{"formula": "ordered Hf0.2Zr0.8N", "sg": "Immm, No. 71", "xc": "GGA-PBEsol", "cell volume (20 atoms) [Å³]": 234.2}
{"formula": "HfTiZr2S8", "sg": "C2", "xc": "MACE-MPA-0+D3(BJ) (machine-learned potential)", "cell volume (24 atoms) [Å³]": 510.5}
{"formula": "GaLiGe2Se6", "sg": "Cc, No. 9", "xc": "r2SCAN meta-GGA", "cell volume (40 atoms) [Å³]": 1085}
{"formula": "Mg4SSe2Te", "sg": "Pmm2, No. 25", "xc": "MACE-MPA-0+D3(BJ) (machine-learned potential)", "cell volume [Å³]": 213.9, "number of formula units Z": 1}
{"formula": "FeAgKTe2", "sg": "I-4m2, No. 119", "xc": "r²SCAN+rVV10", "cell volume [Å³]": 284.2, "number of atoms in the cell": 10}
{"formula": "AuCsTeSe2", "sg": "C2/c, No. 15", "xc": "OFR2", "cell volume [Å³]": 655.3, "number of atoms in the cell": 20}
{"formula": "Bi2ZnO6", "sg": "P-31m", "xc": "r2SCAN meta-GGA", "cell volume [Å³]": 115.3, "number of atoms in the cell": 9}
{"formula": "Al7Sn2GeSiSb7", "sg": "P3m1", "xc": "r²SCAN+rVV10", "cell volume (18 atoms) [Å³]": 520.0, "volume per atom [Å³]": 28.89}
{"formula": "Ga2GeO5", "sg": "P-1, No. 2", "xc": "r²SCAN+rVV10", "cell volume [Å³]": 334.4, "number of atoms in the cell": 32}
{"formula": "ordered InAs0.25P0.75", "sg": "P-43m, No. 215", "xc": "RPBE", "cell volume [Å³]": 226.1, "number of atoms in the cell": 8}
{"formula": "AlInN2", "sg": "P3m1, No. 156", "xc": "r2SCAN meta-GGA", "cell volume [Å³]": 51.74, "number of formula units Z": 1}
{"formula": "Pu4O4ICl3", "sg": "I4mm", "xc": "r2SCAN meta-GGA", "cell volume [Å³]": 502.8, "number of atoms in the cell": 24}
{"formula": "NbHf2C2", "sg": "R-3m, No. 166", "xc": "HSEsol", "cell volume (hexagonal axes) [Å³]": 208.9, "number of atoms in the cell": 15}
{"formula": "MoW2NbC4", "sg": "Cmm2, No. 35", "xc": "HSE06 hybrid DFT", "cell volume [Å³]": 168.0, "number of atoms in the cell": 16, "volume per atom [Å³]": 10.50}
{"formula": "Hg4Zn3Se2Te5", "sg": "R3m", "xc": "PBE0+SOC", "cell volume (hexagonal axes) [Å³]": 1286, "number of formula units Z": 3}
{"formula": "Al2CuLiSe4", "sg": "I-42m, No. 121", "xc": "OFR2", "cell volume (Z = 2) [Å³]": 347.8}
{"formula": "L12 MnNi3", "sg": "Pm-3m, No. 221", "xc": "GGA-PBE", "cell volume [Å³]": 45.38, "number of formula units Z": 1, "volume per atom [Å³]": 11.35}
{"formula": "IrPdTi2La", "sg": "I4mm, No. 107", "xc": "vdW-DF-cx", "cell volume [Å³]": 199.6, "number of formula units Z": 2, "volume per atom [Å³]": 19.96}
{"formula": "Zn2PbCaO2S2", "sg": "P3m1, No. 156", "xc": "rev-vdW-DF2", "cell volume [Å³]": 147.2, "number of formula units Z": 1}
{"formula": "WTa2O8", "sg": "Cm, No. 8", "xc": "SevenNet-0 (machine-learned potential)", "remark": "doubtful", "cell volume [Å³]": 313.7, "number of atoms in the cell": 22, "volume per atom [Å³]": 14.26}
{"formula": "ordered Cd0.25Hg0.75Te", "sg": "P-43m, No. 215", "xc": "GGA-PBE", "cell volume [Å³]": 298.2, "number of atoms in the cell": 8, "volume per atom [Å³]": 37.27}
{"formula": "Au2ZnMgRb2Te4", "sg": "C222, No. 21", "xc": "HSE06 hybrid DFT", "cell volume [Å³]": 693.8, "number of formula units Z": 2}
{"formula": "LiNa7B4O10", "sg": "P1, No. 1", "xc": "GGA-PBE", "cell volume [Å³]": 254.5, "number of formula units Z": 1}
{"formula": "CoGdSi3", "sg": "I4mm, No. 107", "xc": "r2SCAN meta-GGA", "cell volume (10 atoms) [Å³]": 156.2, "volume per atom [Å³]": 15.62}